Computed values

| crystal | symmetry | system | functional | remark | result |
|---|---|---|---|---|---|
| LaMnO6Sb | P312 | T = 600 K | r2SCAN+U | - | frequency below which heat is carried (50%) 72 cm-1; frequency below which heat is carried (90%) 233 cm-1 |
| intermetallic ZrRhAuZn | I-4m2 | - | DFT-r2SCAN | - | formation energy -0.60 eV/atom |
| hexagonal Ta2GaC (0001) on tetragonal Li2CN2 (101) | - | - | r2SCAN+rVV10 with HSE06 band edges | this method failed a lab check: a barrier's change between two metals on one substrate | electron barrier 1.98 eV; hole barrier 2.94 eV |
| FeRuSi8 | Cmmm | - | DFT-r2SCAN | - | elastic Debye temperature 577.4 K |
| BaPtSi (barium platinum silicide) | P213 | - | r2SCAN with spin–orbit coupling | The undoped crystal's own electrons and holes change the coefficient by 10 μV/K or more up to 10²¹ per cm³ at 300 K, up to 10²¹ at 600 K and up to 10²¹ at 900 K, and the second set's often at heavier doping and lower temperature too. Those values hang on the overlap, and on giving electrons and holes the same relaxation time. HSE06 gives these bands no gap | undoped conductivity over relaxation time (300 K) 110 ×10¹⁸ per Ω m s; undoped conductivity over relaxation time (600 K) 110 ×10¹⁸ per Ω m s; undoped conductivity over relaxation time (900 K) 110 ×10¹⁸ per Ω m s |
| GeP3 | R-3m | - | DFT-r2SCAN | - | electrons per atom (filled shells, Ge 4s) 1.6; band centre from the Fermi level (filled shells, Ge 4s) -8.27 eV; electrons per atom (filled shells, Ge 4p) 2.4; band centre from the Fermi level (filled shells, Ge 4p) -4.62 eV; electrons per atom (filled shells, P 3p) 3.3; band centre from the Fermi level (filled shells, P 3p) -4.64 eV |
| FLa5N4 | Immm | (0 1 3) slab, La-terminated, with N, La and N beneath | DFT-r2SCAN | - | work function 2.87 eV |
| intermetallic Ba2RhCu2 | R-3m | - | r2SCAN+rVV10 | - | plasma frequency 3.01 eV; rms Fermi velocity 3.75 ×10⁵ m/s; resistivity times mean free path 22.0 ×10⁻¹⁶ Ω m²; lowest plasma frequency 2.95 eV; highest plasma frequency 3.14 eV; resistivity times mean free path along best axis 19.3 ×10⁻¹⁶ Ω m² |